Computed values

Be2 Na2 O9 Si3 (Pnma) by DFT (r2SCAN) -> dimensionless Fröhlich coupling strength for electrons 3.25, binding energy of the electron polaron 203 meV, electron polaron mass 1.0 m_e, Fröhlich coupling constant α for holes 8.51, average longitudinal optical (LO) phonon energy 60 meV
CaAuF5 (P-1) by DFT (r2SCAN) -> high-frequency relative permittivity 2.27, lattice contribution to the static dielectric constant 4.16, n 1.51, optical anisotropy Δn 0.178, electronic zero-frequency reflectivity R(0) 0.041, electronic contribution to the polarizability 8.42 Å³ per formula unit
BiMnPa2O8 (I-4) by r2SCAN shifted to the HSE06 gap -> index of refraction at 589 nm for light polarized perpendicular to the c-axis 2.62, refractive index nc at 589 nm 2.48
Fe1 Ga3 Hf2 (P6_3/mmc) by DFT (r2SCAN) -> magnetic moment 0.00 μ_B/atom
Co3 Ga5 Y2 (Ibam) by DFT (r2SCAN) -> per-atom electron population of the occupied Ga(4p) states 2.3, Ga 4p-band center vs. EF (occupied states) -3.00 eV
Ba2SrZn2 (P-3m1) by MACE-MPA-0 (machine-learned potential) (remark: without LO-TO splitting) -> maximum zone-center phonon frequency (no LO-TO splitting) 96 cm⁻¹
Hg(ClO4)2·6H2O (P-3m1) by r2SCAN+rVV10 -> avg. Bader charge (Hg) 1.28 e, avg. Bader charge (H) 0.62 e, avg. Bader charge (Cl) 3.32 e, avg. Bader charge (O) -1.10 e
N1 Nb1 O3 Zr1 (P2_1), (101) facet by DFT (r2SCAN) -> surface energy per unit area 1.51 J m⁻²
Zn2Mn3O8 (P63mc) by r2SCAN+U -> centroid of the Zn-projected phonon DOS 186 cm⁻¹, centroid of the Mn-projected phonon DOS 343 cm⁻¹, centroid of the O-projected phonon DOS 484 cm⁻¹
CoN (F-43m) by hybrid DFT (HSE06) -> average DOS within approximately ±0.4 eV of the Fermi level 0.610 states/eV per atom
Co3 Fe5 Ni1 Pd1 (Cm), +1.5% uniaxial strain along [010] by SevenNet-0 (machine-learned potential) -> strain energy 1.219 meV per atom, uniaxial tensile stress (negative in compression) 2.301 GPa
Cd7 Te8 Zn1 (F-43m), Te-site F (FTe), site 16e at 0.38 0.38 0.38 by r2SCAN+rVV10 with HSE06 band edges -> E_ZPL (electron capture, initial charge 0) 1.00 eV, mean energy of the phonons coupled to electron capture by a center of charge 0 12 meV, classical CC-diagram barrier to nonradiative electron trapping by a defect of charge 0 0.11 eV
aluminum tantalate (Pnc2) by DFT (r2SCAN) -> ωLO,max 888 cm⁻¹
Ca2 Cl1 N2 (C2/c) by DFT (r2SCAN) -> NN N–N separation 1.32 Å, NN Ca–N separation 2.22 Å, NN Ca–Cl separation 2.87 Å
L12 CrPd3 (Pm-3m), +1.6% biaxial strain in the (001) plane by hybrid DFT (HSE06) -> magnetic moment 0.10 μ_B/atom
VClF (C2/m) by r2SCAN+U+rVV10 -> NN V–F separation 2.08 Å, NN V–Cl separation 2.47 Å
Au1 In3 La4 (P4/mmm) by DFT (r2SCAN) -> DOS(EF) 0.82 per eV per atom
Y4SbTe3 (Pm-3m) by DFT (r2SCAN) -> magnetic moment 0.00 μ_B/atom
C11H20Cl3NO3 (P21) by hybrid DFT (HSE06) -> calculated bandgap energy 5.78 eV
skutterudite-type NiSb3 by DFT (r2SCAN) -> ħω_p 3.81 eV, √⟨v_F²⟩ 4.79 ×10⁵ m/s, ρλ 17.4 ×10⁻¹⁶ Ω m²
Al6 Au2 Pt1 (Immm) by DFT (PBEsol) -> density 7.81 g/cm³, D(EF) 0.33 per eV per atom
Ca1 Ni2 Sc1 Si4 (Amm2) by DFT (r2SCAN) -> formation energy -0.68 eV atom⁻¹
Ba2 H4 Pt1 (I4/mmm) by RPA@r2SCAN -> formation energy -0.65 eV atom⁻¹
indium sulfide (Imm2) by r2SCAN+rVV10 -> magnetic moment 0.00 μ_B/atom
Cu1 Ge6 Tb2 (Amm2) by DFT (r2SCAN) -> small-sphere absorption in water over the 400–700 nm range 13 μm²/μm³, small-sphere absorption in water over the 700–1350 nm range 3.5 μm²/μm³
Ca2 Ir1 O6 Y1 (P2_1/c), (001) facet, 2 O termination above YIr by DFT (r2SCAN) -> vacuum work function 4.02 eV
Ca1 La1 Mg1 (I4mm) by DFT (r2SCAN) -> small-sphere absorption in water over the 400–700 nm range 27 μm²/μm³, small-sphere absorption in water over the 700–1350 nm range 5.3 μm²/μm³
B2 P1 V5 (I4/mcm) by DFT (r2SCAN) -> average QTAIM atomic volume of V 9.7 Å^3, average QTAIM atomic volume of B 10.2 Å^3, average QTAIM atomic volume of P 16.9 Å^3
NaAuIn2 (Cmcm) by DFT (r2SCAN) -> shear modulus G 22.8 GPa, tensile modulus 59.6 GPa, Poisson's ratio 0.31, density 8.07 g/cm³, bulk modulus under hydrostatic loading 51.9 GPa, universal anisotropy index (5G_V/GR + KV/KR − 6) 0.36
Ge2 La1 Mg1 Ni2 (P-3m1) by DFT (r2SCAN) -> orbital-resolved DOS at EF for La 5d (eV⁻¹ per La atom) 0.88, orbital-resolved DOS at EF for La 4f (eV⁻¹ per La atom) 0.094, orbital-resolved DOS at EF for Ni 3d (eV⁻¹ per Ni atom) 0.72, orbital-resolved DOS at EF for Ge 4s (eV⁻¹ per Ge atom) 0.023, orbital-resolved DOS at EF for Ge 4p (eV⁻¹ per Ge atom) 0.54
B2 Ba1 Se6 Si1 (P1) by DFT (r2SCAN) (remark: signs depend on the cell's orientation) -> piezoelectric stress coefficient e31 -0.01 C m⁻², piezoelectric stress coefficient e32 0.07 C m⁻², piezoelectric stress coefficient e33 0.51 C m⁻², piezoelectric stress coefficient e34 0.02 C m⁻², piezoelectric stress coefficient e35 0.19 C m⁻², piezoelectric stress coefficient e36 0.14 C m⁻²
Au1 Ga1 Pd2 (Fmmm) by DFT (r2SCAN) -> average QTAIM atomic volume of Pd 15.8 Å^3, average QTAIM atomic volume of Au 17.9 Å^3, average QTAIM atomic volume of Ga 11.8 Å^3